Computed values

When PtSeS (R3m, #160) is calculated with vdW-DF-cx, the volume of the unit cell (hexagonal axes, 9 atoms) is 188.0 Å³ and the volume per atom is 20.89 Å³. We ran DFT-PBE on Be(CN)2 (P-43m, #215) and found that its volume of the unit cell is 154.0 Å³, its number of formula units Z is 2 and its volume per atom is 15.40 Å³. We ran PET-OMat-S (machine-learned potential) on MnNi6Zn (P-6m2, #187) and found that its volume of the unit cell (8 atoms) is 90.51 Å³. When pyrochlore TlTaO3 is calculated with DFT-HSE06, the volume of the unit cell (80 atoms) is 1212 Å³. When NiCuAl6 (P-6m2, #187) is calculated with PET-OMat-S (machine-learned potential), the volume of the unit cell (8 atoms) is 121.6 Å³. We ran rev-vdW-DF2 on Y3C12P2 (P-3m1) and found that its volume of the unit cell is 213.9 Å³ and its number of atoms in the cell is 17. When Heusler MnCo2Ti (Fm-3m, #225) is calculated with PET-OMat-S (machine-learned potential), the volume of the unit cell is 199.9 Å³, the number of atoms in the cell is 16 and the volume per atom is 12.50 Å³. When Mo2IBr6 (Cm, #8) is calculated with DFT-r2SCAN, the volume of the unit cell (36 atoms) is 1283 Å³ and the volume per atom is 35.63 Å³. We ran DFT-r2SCAN on LiSc4Al3 (R-3m, #166) and found that its volume of the unit cell (hexagonal axes) is 469.7 Å³, its number of formula units Z is 3 and its volume per atom is 19.57 Å³. When Hf2ZnN (P63/mmc) is calculated with PET-OMat-S (machine-learned potential), the volume of the unit cell (Z = 2) is 126.3 Å³. When Ge2Si5 (Cm, #8) is calculated with DFT-PBEsol, the volume of the unit cell is 584.1 Å³ and the number of formula units Z is 4. When RbInBr6 (P1, #1) is calculated with mBEEF, the volume of the unit cell (8 atoms) is 339.2 Å³ and the volume per atom is 42.40 Å³.